compound & space group & functional & result \\
\hline
Fe6PdPt5 & Immm, No. 71 & r2SCAN meta-GGA & avg. Bader charge (Fe) 0.75 e; avg. Bader charge (Pd) -0.43 e; avg. Bader charge (Pt) -0.81 e \\
Ba2PmPaS6 & P21/c, No. 14 & r2SCAN+rVV10 & avg. Bader charge (Ba) 1.53 e; avg. Bader charge (Pm) 1.95 e; avg. Bader charge (Pa) 2.37 e; avg. Bader charge (S) -1.23 e \\
W2MnFe3 & P63/mmc, No. 194 & r2SCAN meta-GGA & avg. Bader charge (W) 0.26 e; avg. Bader charge (Mn) 0.23 e; avg. Bader charge (Fe) -0.25 e \\
Li2ZnSnTe4 & Pc, No. 7 & r2SCAN+rVV10 & avg. Bader charge (Li) 0.87 e; avg. Bader charge (Zn) 0.60 e; avg. Bader charge (Sn) 0.85 e; avg. Bader charge (Te) -0.80 e \\
La3CSb & Cmcm, No. 63 & r2SCAN+rVV10 & avg. Bader charge (La) 1.25 e; avg. Bader charge (C) -2.03 e; avg. Bader charge (Sb) -1.72 e \\
ZnGaON & P1, No. 1 & r2SCAN meta-GGA & avg. Bader charge (Zn) 1.20 e; avg. Bader charge (Ga) 1.72 e; avg. Bader charge (O) -1.31 e; avg. Bader charge (N) -1.61 e \\
UPuO4 & R-3m, No. 166 & r2SCAN+U & avg. Bader charge (U) 2.84 e; avg. Bader charge (Pu) 2.21 e; avg. Bader charge (O) -1.26 e \\
Ag2AuSn & I-4m2, No. 119 & r2SCAN meta-GGA & avg. Bader charge (Ag) 0.04 e; avg. Bader charge (Au) -0.58 e; avg. Bader charge (Sn) 0.49 e \\